{"formula": "monoclinic V4FeNiO12", "sg": "#5", "xc": "r2SCAN+U", "oxygen 2p occupation number per atom": 4.8, "barycentre of the filled part of the O 2p band referenced to the valence band edge Ev [eV]": -4.18}
{"formula": "triclinic C8H15ClFNO4", "sg": "#2", "xc": "r2SCAN+rVV10", "carbon 2p occupation number per atom": 2.6, "barycentre of the filled part of the C 2p band referenced to the valence band edge Ev [eV]": -4.51, "hydrogen 1s occupation number per atom": 0.7, "barycentre of the filled part of the H 1s band referenced to the valence band edge Ev [eV]": -4.81, "oxygen 2p occupation number per atom": 4.4, "barycentre of the filled part of the O 2p band referenced to the valence band edge Ev [eV]": -3.14}
{"formula": "hexagonal MgFrBr3", "sg": "#194", "xc": "r2SCAN+rVV10", "bromine 4p occupation number per atom": 5.7, "barycentre of the filled part of the Br 4p band referenced to the valence band edge Ev [eV]": -1.29}
{"formula": "YScSb", "sg": "P4/nmm", "xc": "r2SCAN", "yttrium 4d occupation number per atom": 2.2, "Y 4d-band center vs. EF (occupied states) [eV]": -1.90, "scandium 3d occupation number per atom": 1.9, "Sc 3d-band center vs. EF (occupied states) [eV]": -1.26, "antimony 5s occupation number per atom": 1.5, "Sb 5s-band center vs. EF (occupied states) [eV]": -9.97}
{"formula": "LaAg4In2", "sg": "I4/mmm", "xc": "r2SCAN", "lanthanum 5d occupation number per atom": 2.3, "La 5d-band center vs. EF (occupied states) [eV]": -2.29, "lanthanum 4f occupation number per atom": 0.2, "La 4f-band center vs. EF (occupied states) [eV]": -2.15, "silver 4d occupation number per atom": 9.8, "Ag 4d-band center vs. EF (occupied states) [eV]": -5.19}
{"formula": "ZrTaAl", "sg": "Imma", "xc": "r2SCAN", "zirconium 4d occupation number per atom": 2.9, "Zr 4d-band center vs. EF (occupied states) [eV]": -1.47, "tantalum 5d occupation number per atom": 4.2, "Ta 5d-band center vs. EF (occupied states) [eV]": -1.76, "aluminum 3p occupation number per atom": 2.4, "Al 3p-band center vs. EF (occupied states) [eV]": -2.68}
{"formula": "RaHI", "sg": "P4/nmm", "xc": "r2SCAN+rVV10", "hydrogen 1s occupation number per atom": 1.7, "barycentre of the filled part of the H 1s band referenced to the valence band edge Ev [eV]": -0.93, "iodine 5p occupation number per atom": 5.7, "barycentre of the filled part of the I 5p band referenced to the valence band edge Ev [eV]": -1.89}
{"formula": "monoclinic SrTlLiCl4", "sg": "#11", "xc": "r2SCAN+rVV10", "thallium 6s occupation number per atom": 2.0, "barycentre of the filled part of the Tl 6s band referenced to the valence band edge Ev [eV]": -2.65, "thallium 6p occupation number per atom": 0.7, "chlorine 3p occupation number per atom": 5.7, "barycentre of the filled part of the Cl 3p band referenced to the valence band edge Ev [eV]": -1.42}
{"formula": "(ClO2)BF4", "sg": "Cc", "xc": "r2SCAN+rVV10", "boron 2p occupation number per atom": 0.8, "barycentre of the filled part of the B 2p band referenced to the valence band edge Ev [eV]": -4.02, "chlorine 3p occupation number per atom": 2.7, "barycentre of the filled part of the Cl 3p band referenced to the valence band edge Ev [eV]": -6.69, "oxygen 2p occupation number per atom": 4.3, "barycentre of the filled part of the O 2p band referenced to the valence band edge Ev [eV]": -3.18}
{"formula": "hexagonal Ga2Ru3La", "sg": "#191", "xc": "r2SCAN", "gallium 4s occupation number per atom": 1.1, "Ga 4s-band center vs. EF (occupied states) [eV]": -7.06, "gallium 4p occupation number per atom": 2.1, "Ga 4p-band center vs. EF (occupied states) [eV]": -3.27}
{"formula": "tetragonal ZnNi12Mn3", "sg": "#123", "xc": "r2SCAN", "manganese 3d occupation number per atom": 5.7, "Mn 3d-band center vs. EF (occupied states) [eV]": -2.50, "nickel 3d occupation number per atom": 8.8, "Ni 3d-band center vs. EF (occupied states) [eV]": -2.03, "zinc 3d occupation number per atom": 10, "Zn 3d-band center vs. EF (occupied states) [eV]": -7.25}
{"formula": "tetragonal Al4ZnPt3Y2", "sg": "#115", "xc": "r2SCAN", "yttrium 4d occupation number per atom": 2.0, "Y 4d-band center vs. EF (occupied states) [eV]": -2.44, "platinum 5d occupation number per atom": 9.1, "Pt 5d-band center vs. EF (occupied states) [eV]": -3.92, "zinc 3d occupation number per atom": 9.9, "Zn 3d-band center vs. EF (occupied states) [eV]": -7.66}
{"formula": "monoclinic Al2Ga4Zn5", "sg": "#12", "xc": "r2SCAN", "aluminum 3p occupation number per atom": 2.5, "Al 3p-band center vs. EF (occupied states) [eV]": -4.55}
{"formula": "Sc3Pt2Au", "sg": "P4/mmm", "xc": "r2SCAN", "scandium 3d occupation number per atom": 1.8, "Sc 3d-band center vs. EF (occupied states) [eV]": -2.87, "platinum 5d occupation number per atom": 9.0, "Pt 5d-band center vs. EF (occupied states) [eV]": -3.84, "gold 5d occupation number per atom": 9.6, "Au 5d-band center vs. EF (occupied states) [eV]": -5.14}
{"formula": "hexagonal AcO3H3", "sg": "#176", "xc": "r2SCAN", "hydrogen 1s occupation number per atom": 0.3, "barycentre of the filled part of the H 1s band referenced to the valence band edge Ev [eV]": -4.94}
{"formula": "monoclinic AcCN2Br", "sg": "#11", "xc": "r2SCAN", "nitrogen 2p occupation number per atom": 3.8, "barycentre of the filled part of the N 2p band referenced to the valence band edge Ev [eV]": -2.73, "bromine 4p occupation number per atom": 5.3, "barycentre of the filled part of the Br 4p band referenced to the valence band edge Ev [eV]": -1.90}